According to DFT-r2SCAN, a (1 1 1) slab of ZrNi4Ag intermetallic (space group F-43m, cubic) (top layer Ag, then Ni and, on the other side, top layer 3 Ni, then Zr) has an average surface energy of 2.22 J m-2 and a mean surface stress (fxx + fyy)/2 (tension positive) of 1.9 N/m.

At the DFT-r2SCAN level, a (2 0 -1) slab of tungsten arsenide (W2As3) (space group C2/m, monoclinic) (top layer As, then As and W and, on the other side, top layer As, then W) shows an average surface energy of 1.47 J m-2 and a mean surface stress (fxx + fyy)/2 (tension positive) of 1.9 N/m.

At the DFT-r2SCAN level, the (110) surface of Y2Co3Si5 (space group Ibam) (ending in Si over 2 Co and, on the other side, ending in Y over 2 Si) shows an average surface energy of 1.94 J m-2 and a mean surface stress (fxx + fyy)/2 (tension positive) of 1.2 N/m.

At the r2SCAN+rVV10 level, a (1 1 0) slab of gallium telluride (Ga2Te3) (space group Cc, monoclinic) (top layer Ga, then Te and, on the other side, top layer Te, then GaTe) shows an average surface energy of 0.54 J m-2 and a mean surface stress (fxx + fyy)/2 (tension positive) of -0.1 N/m.